Simulation summary

DFT-r2SCAN gives beta-molybdenum diboride an interband contribution to ε<sub>2</sub> at 3 eV of 15 and an interband contribution to ε<sub>2</sub> at 5 eV of 12. Meep, on r2SCAN with the gap of HSE06 predicts that Cs2MgZn2Te4 (Ibam) has a polarization extinction ratio (PER) of the wire grid at 248 nm of 45.3 dB and a transmission of the wire grid at 248 nm of 39 %.